Sr6Bi2P in P21/c was studied in r²SCAN+rVV10, where its ⟨V_Bader⟩(Sr) equals 27.6 Å3, its ⟨V_Bader⟩(Bi) equals 67.7 Å3 and its ⟨V_Bader⟩(P) equals 42.5 Å3. Within r²SCAN, ZrTi₂Ni₂Pd₂As₄ in Pm, No. 6 is found to have a ⟨V_Bader⟩(Zr) of 13.5 Å3, a ⟨V_Bader⟩(Ti) of 10.5 Å3, a ⟨V_Bader⟩(Ni) of 13.3 Å3, a ⟨V_Bader⟩(Pd) of 17.5 Å3 and a ⟨V_Bader⟩(As) of 20.4 Å3. Zr3N4 in Pnma was studied in r²SCAN, where its ⟨V_Bader⟩(Zr) equals 10.8 Å3 and its ⟨V_Bader⟩(N) equals 13.6 Å3. Within r²SCAN, V6GaSn in Pm-3 is found to have a ⟨V_Bader⟩(V) of 13.1 Å3, a ⟨V_Bader⟩(Ga) of 18.6 Å3 and a ⟨V_Bader⟩(Sn) of 22.6 Å3. Within r²SCAN+rVV10, C₈H₁₀N₆O₅ in P2₁, No. 4 is found to have a ⟨V_Bader⟩(C) of 8.3 Å3, a ⟨V_Bader⟩(H) of 4.9 Å3, a ⟨V_Bader⟩(O) of 17.2 Å3 and a ⟨V_Bader⟩(N) of 11.5 Å3. TiSnSe3 in P21/m was studied in r²SCAN+rVV10, where its ⟨V_Bader⟩(Ti) equals 10.2 Å3, its ⟨V_Bader⟩(Sn) equals 21.8 Å3 and its ⟨V_Bader⟩(Se) equals 30.1 Å3. Within r²SCAN, K2RaTa2O7 in I4/mmm is found to have a ⟨V_Bader⟩(K) of 19.2 Å3, a ⟨V_Bader⟩(Ra) of 22.6 Å3, a ⟨V_Bader⟩(Ta) of 9.2 Å3 and a ⟨V_Bader⟩(O) of 14.3 Å3. Within r²SCAN, Pd₂Pt in I4/mmm, No. 139 is found to have a ⟨V_Bader⟩(Pd) of 14.5 Å3 and a ⟨V_Bader⟩(Pt) of 16.3 Å3. Rb₂Ni₂CoS₄ in Fmmm, No. 69 was studied in r²SCAN, where its ⟨V_Bader⟩(Rb) equals 27.2 Å3, its ⟨V_Bader⟩(Ni) equals 13.8 Å3, its ⟨V_Bader⟩(Co) equals 13.6 Å3 and its ⟨V_Bader⟩(S) equals 26.4 Å3. Within r²SCAN, SrAgZn in Imm2, No. 44 is found to have a ⟨V_Bader⟩(Sr) of 20.5 Å3, a ⟨V_Bader⟩(Ag) of 29.4 Å3 and a ⟨V_Bader⟩(Zn) of 24.0 Å3. ZnMnTe₂ in R3m, No. 160 was studied in r²SCAN+rVV10, where its ⟨V_Bader⟩(Zn) equals 17.1 Å3, its ⟨V_Bader⟩(Mn) equals 16.9 Å3 and its ⟨V_Bader⟩(Te) equals 42.0 Å3. C₈H₉NO₅S in P-1, No. 2 was studied in r²SCAN+rVV10, where its ⟨V_Bader⟩(C) equals 8.4 Å3, its ⟨V_Bader⟩(H) equals 3.9 Å3, its ⟨V_Bader⟩(O) equals 16.9 Å3, its ⟨V_Bader⟩(N) equals 13.7 Å3 and its ⟨V_Bader⟩(S) equals 23.2 Å3. ZnMnSnO₄ in P4₁22, No. 91 was studied in r²SCAN+U, where its ⟨V_Bader⟩(Zn) equals 11.4 Å3, its ⟨V_Bader⟩(Mn) equals 9.6 Å3, its ⟨V_Bader⟩(Sn) equals 9.9 Å3 and its ⟨V_Bader⟩(O) equals 13.3 Å3. Within r²SCAN+rVV10, matlockite-type barium hydride bromide is found to have a ⟨V_Bader⟩(Ba) of 26.4 Å3, a ⟨V_Bader⟩(H) of 12.0 Å3 and a ⟨V_Bader⟩(Br) of 36.4 Å3. NaMnCl₄ in C2/c, No. 15 was studied in r²SCAN+U+rVV10, where its ⟨V_Bader⟩(Na) equals 9.0 Å3, its ⟨V_Bader⟩(Mn) equals 9.9 Å3 and its ⟨V_Bader⟩(Cl) equals 30.3 Å3. La₂Y₄Sn₃O₂ in I4/mmm, No. 139 was studied in r²SCAN, where its ⟨V_Bader⟩(La) equals 26.3 Å3, its ⟨V_Bader⟩(Y) equals 16.5 Å3, its ⟨V_Bader⟩(Sn) equals 44.8 Å3 and its ⟨V_Bader⟩(O) equals 15.2 Å3. TlNiAsBr₆ in P312, No. 149 was studied in r²SCAN+U+rVV10, where its ⟨V_Bader⟩(Tl) equals 32.7 Å3, its ⟨V_Bader⟩(Ni) equals 11.2 Å3, its ⟨V_Bader⟩(As) equals 15.9 Å3 and its ⟨V_Bader⟩(Br) equals 35.7 Å3. Within r²SCAN, Pd₈In₂P in Immm, No. 71 is found to have a ⟨V_Bader⟩(Pd) of 16.6 Å3, a ⟨V_Bader⟩(In) of 14.8 Å3 and a ⟨V_Bader⟩(P) of 12.3 Å3. Ca₃Rh₂ in R-3, No. 148 was studied in r²SCAN, where its ⟨V_Bader⟩(Ca) equals 15.6 Å3 and its ⟨V_Bader⟩(Rh) equals 37.0 Å3. C₅H₃AgN₆ in P2₁/c, No. 14 was studied in r²SCAN+rVV10, where its ⟨V_Bader⟩(Ag) equals 19.6 Å3, its ⟨V_Bader⟩(C) equals 8.4 Å3, its ⟨V_Bader⟩(N) equals 12.3 Å3 and its ⟨V_Bader⟩(H) equals 5.7 Å3. Within r²SCAN, CaIrPtGe₂ in P4/nmm, No. 129 is found to have a ⟨V_Bader⟩(Ca) of 13.2 Å3, a ⟨V_Bader⟩(Ir) of 21.9 Å3, a ⟨V_Bader⟩(Pt) of 25.2 Å3 and a ⟨V_Bader⟩(Ge) of 15.5 Å3. Tl2TeO3 in P21/c was studied in r²SCAN+rVV10, where its ⟨V_Bader⟩(Tl) equals 27.1 Å3, its ⟨V_Bader⟩(Te) equals 19.2 Å3 and its ⟨V_Bader⟩(O) equals 14.9 Å3. CsCl-type GdAu was studied in r²SCAN, where its ⟨V_Bader⟩(Gd) equals 18.0 Å3 and its ⟨V_Bader⟩(Au) equals 29.4 Å3. CdFeTeO₆ in P4₂nm, No. 102 was studied in r²SCAN+U, where its ⟨V_Bader⟩(Cd) equals 13.1 Å3, its ⟨V_Bader⟩(Fe) equals 7.6 Å3, its ⟨V_Bader⟩(Te) equals 8.7 Å3 and its ⟨V_Bader⟩(O) equals 12.8 Å3.